DFT results

Compound, Symmetry, Case, Method, Maximum PF/τ at 300 K [×10¹⁰ W/(m K² s)], Maximum PF/τ at 600 K [×10¹⁰ W/(m K² s)], Maximum PF/τ at 900 K [×10¹⁰ W/(m K² s)]
tetragonal AgCu₂TaS₄, "P4̄2m, tetragonal", electron transport, HSE06 + spin-orbit coupling, 12, 25, 33